Calculated properties

Within r²SCAN, Cu2CaP4 (space group Fddd) is found to have an average Bader volume of Ca of 14.6 Å3, an average Bader volume of Cu of 14.0 Å3 and an average Bader volume of P of 19.9 Å3. Within r²SCAN, UCoGa (space group P-62m) is found to have an average Bader volume of U of 20.1 Å3, an average Bader volume of Co of 14.7 Å3 and an average Bader volume of Ga of 15.2 Å3. Within r²SCAN, ThCu2Ca2S5 (space group C2/m) is found to have an average Bader volume of Ca of 14.1 Å3, an average Bader volume of Cu of 13.3 Å3, an average Bader volume of Th of 20.2 Å3 and an average Bader volume of S of 27.7 Å3. Ga2BeS4 (space group I-42m) was studied in r²SCAN, where its average Bader volume of Be equals 2.0 Å3, its average Bader volume of Ga equals 12.3 Å3 and its average Bader volume of S equals 27.1 Å3. Ir2O5 (space group C2/c) was studied in r²SCAN, where its average Bader volume of Ir equals 11.3 Å3 and its average Bader volume of O equals 10.3 Å3. Within r2SCAN+U, GaCoCu2O4 (space group P-3m1) is found to have an average Bader volume of Cu of 13.6 Å3, an average Bader volume of Co of 7.4 Å3, an average Bader volume of Ga of 6.7 Å3 and an average Bader volume of O of 10.4 Å3. Within r²SCAN, Ni2Sc5Sb (space group I4/mcm) is found to have an average Bader volume of Sc of 13.7 Å3, an average Bader volume of Ni of 25.7 Å3 and an average Bader volume of Sb of 38.8 Å3. AlCoO3 (space group R-3) was studied in r2SCAN+U, where its average Bader volume of Co equals 7.1 Å3, its average Bader volume of Al equals 3.2 Å3 and its average Bader volume of O equals 10.8 Å3. Within r²SCAN, Sn12InAu4 (space group Im-3) is found to have an average Bader volume of Au of 26.0 Å3, an average Bader volume of In of 29.4 Å3 and an average Bader volume of Sn of 26.3 Å3. SrCuS2O8 (space group P-1) was studied in r2SCAN+U, where its average Bader volume of Sr equals 17.0 Å3, its average Bader volume of Cu equals 9.1 Å3, its average Bader volume of S equals 3.4 Å3 and its average Bader volume of O equals 13.5 Å3. Ir5RuMg2B2 (space group P4/mbm) was studied in r²SCAN, where its average Bader volume of Mg equals 5.2 Å3, its average Bader volume of Ru equals 13.9 Å3, its average Bader volume of Ir equals 19.1 Å3 and its average Bader volume of B equals 6.2 Å3. Within r2SCAN+rVV10, LuCs3As2 (space group Ibam) is found to have an average Bader volume of Cs of 41.6 Å3, an average Bader volume of Lu of 17.9 Å3 and an average Bader volume of As of 49.5 Å3.